Simulation summary

Within PBEsol, SrYO2I in I4mm is found to have a unit cell volume of 219.1 Å³, a number of atoms in the cell of 10 and a volume per atom of 21.91 Å³.
PuNi2Ga in Pmma, No. 51 was studied in r2SCAN+rVV10, where its unit cell volume (Z = 2) equals 127.5 Å³.